InAl2Sb3 in Cc was studied in r2SCAN+rVV10 shifted to the HSE06 gap, where its theoretical excess of the optical onset over the energy gap equals 0.15 eV, its energy at which direct absorption first reaches 10 per micrometre equals 2.41 eV, its 589 nm absorption coefficient due to k-conserving transitions equals 3.3 per μm and its photovoltaic efficiency limit of a 0.5 μm film from direct optical transitions equals 24.4 %.

Within r2SCAN shifted to the HSE06 gap + SOC, Bi2TeSeI2 in Pm is found to have a theoretical excess of the optical onset over the energy gap of 0.20 eV, an energy at which direct absorption first reaches 10 per micrometre of 1.41 eV, a 589 nm absorption coefficient due to k-conserving transitions of 22 per μm and a photovoltaic efficiency limit of a 0.5 μm film from direct optical transitions of 24.4 %.

RbKMoS4 in P21/m was studied in r2SCAN+rVV10 shifted to the HSE06 gap, where its theoretical excess of the optical onset over the energy gap equals 0.08 eV, its energy at which direct absorption first reaches 10 per micrometre equals 2.69 eV, its 589 nm absorption coefficient due to k-conserving transitions equals 0.00 per μm and its photovoltaic efficiency limit of a 0.5 μm film from direct optical transitions equals 13.5 %.

CaSb2Te4 in R-3m was studied in r2SCAN+rVV10 shifted to the HSE06 gap, where its theoretical excess of the optical onset over the energy gap equals 0.21 eV, its energy at which direct absorption first reaches 10 per micrometre equals 1.41 eV, its 589 nm absorption coefficient due to k-conserving transitions equals 38 per μm and its photovoltaic efficiency limit of a 0.5 μm film from direct optical transitions equals 24.9 %.

Within r2SCAN+rVV10 shifted to the HSE06 gap, RbOsH2Cl8 in P-1 is found to have a theoretical excess of the optical onset over the energy gap of 0.00 eV, an energy at which direct absorption first reaches 10 per micrometre of 2.44 eV, a 589 nm absorption coefficient due to k-conserving transitions of 0.00 per μm and a photovoltaic efficiency limit of a 0.5 μm film from direct optical transitions of 15.8 %.

RbK2CuF8 in P2/m was studied in r2SCAN shifted to the HSE06 gap, where its theoretical excess of the optical onset over the energy gap equals 0.59 eV, its energy at which direct absorption first reaches 10 per micrometre equals 3.90 eV, its 589 nm absorption coefficient due to k-conserving transitions equals 0.00 per μm and its photovoltaic efficiency limit of a 0.5 μm film from direct optical transitions equals 5.3 %.

Within r2SCAN+U shifted to the HSE06 gap, NiSnSbO6 in C2/c is found to have a theoretical excess of the optical onset over the energy gap of 0.15 eV, an energy at which direct absorption first reaches 10 per micrometre of 1.73 eV and a photovoltaic efficiency limit of a 0.5 μm film from direct optical transitions of 25.9 %.

Within r2SCAN shifted to the HSE06 gap, IrSi3P2 in P1 is found to have a theoretical excess of the optical onset over the energy gap of 0.77 eV, an energy at which direct absorption first reaches 10 per micrometre of 2.04 eV, a 589 nm absorption coefficient due to k-conserving transitions of 12 per μm and a photovoltaic efficiency limit of a 0.5 μm film from direct optical transitions of 13.4 %.

AgMg2PuO6 in R3 was studied in r2SCAN shifted to the HSE06 gap, where its theoretical excess of the optical onset over the energy gap equals 0.22 eV, its energy at which direct absorption first reaches 10 per micrometre equals 2.09 eV, its 589 nm absorption coefficient due to k-conserving transitions equals 14 per μm and its photovoltaic efficiency limit of a 0.5 μm film from direct optical transitions equals 19.4 %.

La3AcCu2O8 in P4mm was studied in r2SCAN shifted to the HSE06 gap, where its theoretical excess of the optical onset over the energy gap equals 0.59 eV, its energy at which direct absorption first reaches 10 per micrometre equals 2.92 eV, its 589 nm absorption coefficient due to k-conserving transitions equals 0.00 per μm and its photovoltaic efficiency limit of a 0.5 μm film from direct optical transitions equals 8.7 %.

Within r2SCAN shifted to the HSE06 gap, potassium monosilicide (KSi) in I41/acd is found to have a theoretical excess of the optical onset over the energy gap of 0.23 eV, an energy at which direct absorption first reaches 10 per micrometre of 2.25 eV, a 589 nm absorption coefficient due to k-conserving transitions of 3.6 per μm and a photovoltaic efficiency limit of a 0.5 μm film from direct optical transitions of 19.7 %.

Within r2SCAN+U shifted to the HSE06 gap, Ra2HoCu2CoO7 in Pmmm (remark: 4f levels left out) is found to have a theoretical excess of the optical onset over the energy gap of 0.59 eV, an energy at which direct absorption first reaches 10 per micrometre of 2.48 eV, a 589 nm absorption coefficient due to k-conserving transitions of 0.084 per μm and a photovoltaic efficiency limit of a 0.5 μm film from direct optical transitions of 12.4 %.

Within r2SCAN+rVV10 shifted to the HSE06 gap, Zr3BrCl7 in P3m1 is found to have a theoretical excess of the optical onset over the energy gap of 0.02 eV, an energy at which direct absorption first reaches 10 per micrometre of 1.82 eV, a 589 nm absorption coefficient due to k-conserving transitions of 1.6 per μm and a photovoltaic efficiency limit of a 0.5 μm film from direct optical transitions of 26.1 %.

Within r2SCAN+rVV10 shifted to the HSE06 gap, Bi4As2S3 in P-3m1 is found to have a theoretical excess of the optical onset over the energy gap of 0.26 eV, an energy at which direct absorption first reaches 10 per micrometre of 1.38 eV, a 589 nm absorption coefficient due to k-conserving transitions of 80 per μm and a photovoltaic efficiency limit of a 0.5 μm film from direct optical transitions of 23.7 %.

As2Se3 in P21/m was studied in r2SCAN+rVV10 shifted to the HSE06 gap, where its theoretical excess of the optical onset over the energy gap equals 0.17 eV, its energy at which direct absorption first reaches 10 per micrometre equals 1.51 eV, its 589 nm absorption coefficient due to k-conserving transitions equals 48 per μm and its photovoltaic efficiency limit of a 0.5 μm film from direct optical transitions equals 27.8 %.

Within r2SCAN shifted to the HSE06 gap, SrCuAs in I41md is found to have a theoretical excess of the optical onset over the energy gap of 0.28 eV, an energy at which direct absorption first reaches 10 per micrometre of 1.92 eV, a 589 nm absorption coefficient due to k-conserving transitions of 20 per μm and a photovoltaic efficiency limit of a 0.5 μm film from direct optical transitions of 15.0 %.

Within r2SCAN+rVV10 shifted to the HSE06 gap, In2GeSe in I-42d is found to have a theoretical excess of the optical onset over the energy gap of 0.07 eV, an energy at which direct absorption first reaches 10 per micrometre of 1.81 eV, a 589 nm absorption coefficient due to k-conserving transitions of 22 per μm and a photovoltaic efficiency limit of a 0.5 μm film from direct optical transitions of 13.5 %.

Within r2SCAN+rVV10 shifted to the HSE06 gap, SbP2O6F2 in P-3 is found to have a theoretical excess of the optical onset over the energy gap of 0.09 eV, an energy at which direct absorption first reaches 10 per micrometre of 1.47 eV, a 589 nm absorption coefficient due to k-conserving transitions of 0.00 per μm and a photovoltaic efficiency limit of a 0.5 μm film from direct optical transitions of 2.6 %.

Mn2O(PO4) in Pnma was studied in r2SCAN+U shifted to the HSE06 gap, where its theoretical excess of the optical onset over the energy gap equals 0.01 eV, its energy at which direct absorption first reaches 10 per micrometre equals 2.84 eV, its 589 nm absorption coefficient due to k-conserving transitions equals 0.00 per μm and its photovoltaic efficiency limit of a 0.5 μm film from direct optical transitions equals 11.1 %.

CaBi7Ti6O24 in P1 was studied in r2SCAN shifted to the HSE06 gap, where its theoretical excess of the optical onset over the energy gap equals 0.69 eV, its energy at which direct absorption first reaches 10 per micrometre equals 4.19 eV, its 589 nm absorption coefficient due to k-conserving transitions equals 3.0 per μm and its photovoltaic efficiency limit of a 0.5 μm film from direct optical transitions equals 13.9 %.

Within r2SCAN+rVV10 shifted to the HSE06 gap, K3NaU3S8 in R-3m is found to have a theoretical excess of the optical onset over the energy gap of 0.13 eV, an energy at which direct absorption first reaches 10 per micrometre of 2.54 eV, a 589 nm absorption coefficient due to k-conserving transitions of 0.00 per μm and a photovoltaic efficiency limit of a 0.5 μm film from direct optical transitions of 12.1 %.

Ba3As2 in R-3c was studied in r2SCAN+rVV10 shifted to the HSE06 gap, where its theoretical excess of the optical onset over the energy gap equals 0.24 eV, its energy at which direct absorption first reaches 10 per micrometre equals 2.07 eV, its 589 nm absorption coefficient due to k-conserving transitions equals 13 per μm and its photovoltaic efficiency limit of a 0.5 μm film from direct optical transitions equals 26.2 %.

Within r2SCAN+rVV10 shifted to the HSE06 gap, CaOsBr6 in C2/m is found to have a theoretical excess of the optical onset over the energy gap of 0.53 eV, an energy at which direct absorption first reaches 10 per micrometre of 2.89 eV, a 589 nm absorption coefficient due to k-conserving transitions of 4.5 per μm and a photovoltaic efficiency limit of a 0.5 μm film from direct optical transitions of 16.9 %.

Within r2SCAN shifted to the HSE06 gap, Ca3P4 in Fdd2 is found to have a theoretical excess of the optical onset over the energy gap of 0.30 eV, an energy at which direct absorption first reaches 10 per micrometre of 2.02 eV, a 589 nm absorption coefficient due to k-conserving transitions of 21 per μm and a photovoltaic efficiency limit of a 0.5 μm film from direct optical transitions of 22.0 %.